Simulation summary

compound  symmetry  method  result
Si2CGe  Pmn21  r2SCAN  unit cell volume (8 atoms) 124.4 Å³
monoclinic RbSiF5  Cm  r2SCAN+rVV10  unit cell volume (28 atoms) 520.8 Å³
trigonal BTe  P-3m1  HSE06+D3  unit cell volume 84.94 Å³; number of atoms in the cell 4
trigonal RhLiKRbH6  P3m1  rev-vdW-DF2  unit cell volume (Z = 1) 143.1 Å³
orthorhombic Al4Zn2Y2SiGe  Amm2  r2SCAN  unit cell volume 364.4 Å³; number of formula units Z 2; volume per atom 18.22 Å³
tetragonal SnZnAgCuS4  I-4  B3PW91  unit cell volume 348.0 Å³; number of atoms in the cell 16
monoclinic YB5O9  P21/c  r2SCAN  unit cell volume (60 atoms) 554.4 Å³; volume per atom 9.240 Å³
rhombohedral Ga5N4Sb  R3m  PBEsol  unit cell volume (hexagonal axes) 424.9 Å³; number of atoms in the cell 30